Simulation summary

* CaB6 (Pm-3m): rSCAN (remark: doubtful: it includes the strain energy of another functional's geometry) heat of formation -0.47 eV atom⁻¹; vs experimental value: formation enthalpy -28.6 kcal/mol (298 K)
* LaSbTe (I4/mmm): r²SCAN+rVV10 heat of formation -1.48 eV atom⁻¹
* Ba1 C1 F2 O3 Zn1 (P6₃/m): r2SCAN square root of the c-axis mean-square displacement (MSD) of O at 298 K 0.125 Å, root mean square atomic displacement (O, ⊥ c, 298 K) 0.086 Å, square root of the c-axis mean-square displacement (MSD) of F at 298 K 0.102 Å, root mean square atomic displacement (F, ⊥ c, 298 K) 0.128 Å
* Fe3 Ge1 Sc1 Zr1 (P6₃mc), double counting: fixed, bands: pbesol, kelvin: 600: PBEsol+DMFT at 600 K with a fixed double counting, paramagnetic gap in the paramagnetic DMFT spectral function 0.0 eV, ratio of the DMFT effective mass to the band mass 2.76, γ per formula unit (DMFT) 124.5 mJ/(mol K²), maximum persistent local moment μ_loc (one Cartesian component, paramagnetic DMFT) 1.16 Bohr magnetons, max. local √⟨m_z²⟩ (DMFT) 2.07 Bohr magnetons
* Fe1 Ni2 Y2 (Immm): r2SCAN bulk modulus 90 GPa
* La18Ni12O41 (Cm): r²SCAN+U net magnetization 0.00 Bohr magnetons per atom
* amorphous Al2SiO5, interstitial O, mean over sites: r2SCAN (remark: the same calculation in HSE06 failed its lab check; a learned potential made the glass) (+1/0) level relative to the valence band maximum 0.16 eV, (0/-1) level relative to the valence band maximum 1.39 eV, (-1/-2) level relative to the valence band maximum 1.21 eV, (0/-2) level relative to the valence band maximum 1.30 eV
* In2 Rh4 Y1 Zn1 (001) surface (P4/mmm), terminated by half a plane of Rh over ZnIn and, on the other side, terminated by half a plane of Rh over YIn: r2SCAN average surface energy 1.88 J m-2, mean tensile surface stress τ (in-plane average) 0.4 N/m
* As3 Bi1 Cs20 F8 S16 (P1): HSEsol net magnetization 0.00 Bohr magnetons per atom
* δ′-niobium nitride, +0.75% [1-100] uniaxial strain: PBEsol lowest optical phonon frequency at Γ (imaginary shown as negative) 173.2 1/cm
* Au4 Si2 Y3 (C2/m): r2SCAN density of states at the Fermi energy 0.28 per eV per atom
* monoclinic gallium(III) oxide, complex formed by Sn replacing Ga and a missing Ga atom: HSE06 (remark: Sn_Ga–v_Ga(+2) can rearrange into a lower defect; the host may rearrange around Sn_Ga–v_Ga(+2); Sn_Ga–v_Ga can rearrange into a lower defect; v_Ga(+1) can rearrange into a lower defect; the host may rearrange around v_Ga(+1); v_Ga can rearrange into a lower defect) E_bind ((Sn(Ga)-v(Ga))•• formed from Sn(Ga)• + v(Ga)•, positive means attraction) 0.33 eV
* ErHP4O12 (P21/c): r2SCAN bulk modulus 39 GPa
* Cd1 Mg1 S1 Se1 (P1): HSE06 lowest optical phonon frequency at Γ (imaginary shown as negative) 42.63 1/cm
* Br8 Mn1 Tl5 (C2): r²SCAN+U+rVV10 CBM effective mass 4.70 m_e
* F6 Mn1 V1 (P-1): r²SCAN+U minimum vanadium–fluorine bond distance d_min 1.84 Å, minimum manganese–fluorine bond distance d_min 2.07 Å
* Ag3 Au1 Sr3 (C2/m): r2SCAN average volume per atom 29.0 Å³/atom
* Nb5 Ru1 (P4/mmm), (001)-plane biaxial strain: +2%: MACE-MPA-0 (machine-learned potential) average volume per atom 17.8 Å³/atom
* Ag2 Be1 Se4 Ti1 (I-42m): r2SCAN heat of formation -0.66 eV atom⁻¹
* aluminium vanadate (C222₁), hole transport: r²SCAN + spin-orbit coupling Seebeck coefficient at 600 K and a carrier concentration of 1e+18 cm⁻³ 823 μV/K, Seebeck coefficient at 600 K and a carrier concentration of 1e+19 cm⁻³ 624 μV/K, Seebeck coefficient at 600 K and a carrier concentration of 1e+20 cm⁻³ 426 μV/K, Seebeck coefficient at 600 K and a carrier concentration of 1e+21 cm⁻³ 227 μV/K
* Cu2 S3 Se1 Sn1 Zn1 (P1): r2SCAN cell length a 5.480 Å, unit cell dimension b 5.485 Å, c-axis length 6.709 Å, ρ_calc 4.902 g/cc, average nearest-neighbour interatomic distance 2.335 Å
* PZO (R-3c), mobile electrons: r²SCAN + spin-orbit coupling Seebeck coefficient at 300 K and a carrier concentration of 1e+18 cm⁻³ -505 μV/K, Seebeck coefficient at 300 K and a carrier concentration of 1e+19 cm⁻³ -309 μV/K, Seebeck coefficient at 300 K and a carrier concentration of 1e+20 cm⁻³ -135 μV/K, Seebeck coefficient at 300 K and a carrier concentration of 1e+21 cm⁻³ -56 μV/K
* F9 Li2 Pu1 Rb3 (P-3m1): r²SCAN+U average volume per atom 16.0 Å³/atom
* Al6 Ni3 Pt2 Ti1 (Amm2), +2.25% [100] uniaxial strain: r2SCAN average volume per atom 13.5 Å³/atom